{"compound": "Sc₃AlIn₂N₆", "space_group": "C2/m", "method": "LDA", "volume of the unit cell (24 atoms) [Å³]": 261.0}
{"compound": "GeTa₂Te₆", "space_group": "R3̄m", "method": "r2SCAN+rVV10", "volume of the unit cell (hexagonal axes) [Å³]": 761.7, "number of formula units Z": 3}
{"compound": "Ag₂ZnSiS₂Se₂", "space_group": "Fmm2", "method": "r²SCAN", "volume of the unit cell (Z = 4) [Å³]": 717.0}
{"compound": "rock-salt AgCl", "space_group": "Fm3̄m", "method": "r²SCAN", "volume of the unit cell (8 atoms) [Å³]": 170.2}
{"compound": "beta-LiAsSe₂", "method": "PET-MAD-S 1.6 (machine-learned potential)", "volume of the unit cell [Å³]": 364.1, "number of formula units Z": 4}
{"compound": "LiMgPtSn", "space_group": "F-43m", "method": "LDA", "volume of the unit cell [Å³]": 256.1, "number of atoms in the cell": 16, "volume per atom [Å³]": 16.01}
{"compound": "ordered Mg₀.₄Cd₀.₆S₀.₂Te₀.₈", "space_group": "Imm2", "method": "r²SCAN", "volume of the unit cell (20 atoms) [Å³]": 644.3}
{"compound": "CaNiIn₃", "space_group": "Pnma", "method": "r²SCAN", "volume of the unit cell [Å³]": 444.4, "number of atoms in the cell": 20, "volume per atom [Å³]": 22.22}
{"compound": "Ba₂LaSbO₆", "space_group": "P4/mmm", "method": "MACE-MPA-0 (machine-learned potential)", "volume of the unit cell (10 atoms) [Å³]": 171.4}
{"compound": "AgIn₃Te₅", "space_group": "P1", "method": "HSE", "volume of the unit cell (9 atoms) [Å³]": 319.5, "volume per atom [Å³]": 35.50}
{"compound": "SrCuTeF", "space_group": "P4/nmm", "method": "GGA-PBEsol", "volume of the unit cell [Å³]": 160.4, "number of atoms in the cell": 8}
{"compound": "zinc-blende SnS", "method": "r2SCAN+rVV10", "volume of the unit cell (Z = 4) [Å³]": 267.7, "volume per atom [Å³]": 33.46}
{"compound": "VSn₃O₈", "space_group": "Immm", "method": "r²SCAN", "volume of the unit cell (24 atoms) [Å³]": 277.8}
{"compound": "LaAuBi", "space_group": "C2/m", "method": "r2SCAN+rVV10", "volume of the unit cell [Å³]": 331.2, "number of atoms in the cell": 12}
{"compound": "V3MoO6", "space_group": "R32", "method": "r²SCAN", "volume of the unit cell (hexagonal axes, Z = 6) [Å³]": 615.0}
{"compound": "LaTc₂Ge₂", "space_group": "I4/mmm", "method": "r²SCAN", "volume of the unit cell [Å³]": 194.0, "number of formula units Z": 2}